Computed values

formula, space group, case, functional, result
W2N, "P6_3/mmc, No. 194", T/K = 600, r²SCAN, frequency below which heat is carried (50%) 135 cm-1; frequency below which heat is carried (90%) 187 cm-1
C8H14F2O5, "P-1, No. 2", -, r2SCAN+rVV10, energy of formation -0.59 eV/atom
HgAlCl4, "P-1, No. 2", -, r2SCAN+rVV10, field gradient Vzz (Al) 1.40 ×10²¹ V/m²; field gradient's asymmetry (Al) 0.17; quadrupole coupling size (Al) 4.97 MHz; highest NQR line (Al) 1.48 MHz
CdBiSbF8, "Cm, No. 8", keeping the MgBiSbF8 lattice, PET-MAD-S 1.6+D3(BJ) (machine-learned potential), lowest optical phonon at the zone centre (negative if imaginary) 37.67 cm⁻¹
Ru2Pt, "Immm, No. 71", -, r²SCAN, phonon-limited resistivity at 300 K 9.7 μΩ cm
Ca2PdPt2, "Immm, No. 71", -, r²SCAN, interband ε2 (0.5 eV) 60; interband ε2 (0.75 eV) 33; interband ε2 (1 eV) 27; interband ε2 (1.25 eV) 17; interband ε2 (1.5 eV) 13; interband ε2 (2 eV) 9.1
CrSbO2F6, "P-1, No. 2", -, r2SCAN+U+rVV10, electron density of states mass 22 m_e; effective density of conduction states at 300 K 2.6e+21 per cm³; distance to the next conduction band of its spin 0.00 eV; hole density of states mass 22 m_e; effective density of valence states at 300 K 2.6e+21 per cm³; distance to the next valence band of its spin 0.04 eV
CaAl2Se2S2, Cccm, -, r²SCAN, distance to the next valence band 0.12 eV